Computed values

formula & space group & theory & conduction band spin-splitting energy [meV] \\
\hline
MoSeTe3W & P3m1 & r2SCAN + spin-orbit coupling & 17 \\